DFT results

Sc4ZrN5 in I4/mmm; r2SCAN meta-GGA; unit-cell volume 230.0 Å³; number of formula units Z 2
magnesium monoxide (MgO); DFT (PBE); unit cell volume (Z = 4) 76.75 Å³; volume per atom 9.594 Å³
DyFeSi in P4/nmm; DFT (PBEsol); unit cell volume (6 atoms) 102.0 Å³
FeCo2Zn in Fm-3m; PET-OMat-S (machine-learned potential); conventional cell volume (16 atoms) 184.4 Å³
9R-zinc(II) sulfide in R3m; DFT (PBEsol); cell volume (hexagonal axes, Z = 9) 345.9 Å³; volume per atom 19.22 Å³
Zr2VCoH6 in Amm2; DFT (PBE); unit cell volume 167.8 Å³; number of atoms in the cell 20
Al4Te2SeS in R3m; r2SCAN+D3(BJ); unit-cell volume (hexagonal axes, 24 atoms) 649.2 Å³
NaLi2Bi in Immm; r2SCAN meta-GGA; volume of the conventional unit cell (8 atoms) 168.5 Å³